First-principles data

crystal	symmetry	method	result
CaY2ScAs4	P2/m, No. 10	r²SCAN	shear modulus 39.3 GPa; Young's modulus (Y) 100 GPa; lateral contraction ratio ν 0.27; D_calc 4.87 g cm⁻³; incompressibility K 73.6 GPa; A_U 1.1
CsCaSb	P4/nmm, No. 129	r²SCAN	E_form -1.02 eV per atom